With PBEsol, we obtain for BaCdO2 (space group P4/mmm) a DOS near E$_F$ (about ±0.2 eV) of 0.197 states/eV per atom, an average band velocity magnitude at E$_F$ of 2.818 10⁵ m/s, a G$_{VRH}$ of 39.68 GPa, an E$_{VRH}$ of 104.2 GPa, an elastic stiffness c11 of 140.2 GPa and an elastic stiffness c12 of 76.36 GPa. With LDA (VWN), we obtain for YNiHgSn$_2$ (space group I-4m2, #119) a DOS near E$_F$ (about ±0.2 eV) of 0.315 states/eV per atom. With PBEsol, we obtain for WCu2Ag (space group P4/mmm) (on the lattice of WPd2Ag) a DOS near E$_F$ (about ±0.2 eV) of 0.587 states/eV per atom, an average band velocity magnitude at E$_F$ of 4.528 10⁵ m/s, a polarization-averaged intraband plasma energy of 5.477 eV, a ħω_p,ab of 6.098 eV, a bare c-axis plasma frequency ω$_p$,c of 3.954 eV and a ρ × λ (directional average) of 10.70 10⁻¹⁶ Ω m². Calculations on AgInSeTe (space group R3m, #160) with r²SCAN yield a DOS near E$_F$ (about ±0.2 eV) of 0.244 states/eV per atom and an average band velocity magnitude at E$_F$ of 3.242 10⁵ m/s. Calculations on AgCuZn4 (space group C2/m) with r²SCAN yield a DOS near E$_F$ (about ±0.2 eV) of 0.199 states/eV per atom. With PBEsol, we obtain for Ta4FeCo (space group I422) (+4.5% shear strain between [110] and [001]) a DOS near E$_F$ (about ±0.2 eV) of 0.992 states/eV per atom, an E(ε) − E(0) of 6.341 meV/atom and a shear stress of 3.030 GPa. With r²SCAN, we obtain for B2 TiRu (space group Pm-3m, #221) (shear strain of +6.75% between the [110] and [001] directions) a DOS near E$_F$ (about ±0.2 eV) of 0.226 states/eV per atom, an average band velocity magnitude at E$_F$ of 7.395 10⁵ m/s, an E(ε) − E(0) of 19.00 meV/atom and a shear stress of 6.315 GPa. Calculations on Ag$_4$Pb (space group C2/m, #12) with MS-PBEl (remark: doubtful: the cells may differ in a second way, such as a distortion that only some of them made, so their differences needn't come from the stated change) yield a DOS near E$_F$ (about ±0.2 eV) of 0.245 states/eV per atom.